{"formula": "GdAg2Si2", "sg": "#139", "xc": "r2SCAN", "rigidity modulus [GPa]": 59.4, "E-modulus [GPa]": 150}
{"formula": "Rb4BaU3O12", "sg": "#42", "case": "no spin", "xc": "r²SCAN+rVV10", "rigidity modulus [GPa]": 24, "E-modulus [GPa]": 64}